Calculated properties

Calculations on Ca2Sc2Si2O [I4/mmm] (calculated at 300 K) with DFT (r2SCAN) (remark: metallic, and in good metals electrons carry most of the heat; the lattice part leaves out scattering by electrons, so may be too high) yield a lattice thermal conductivity of 8.3 W/(m K), an isotopically pure lattice thermal conductivity of 8.4 W/(m K), a lattice thermal conductivity in 100 nm grains of 5.1 W/(m K), a lattice thermal diffusivity of 4.6 mm²/s, an isochoric heat capacity of 1.81 MJ/(m³ K) and a heat capacity weighted anharmonic linewidth percent of frequency of 1.3.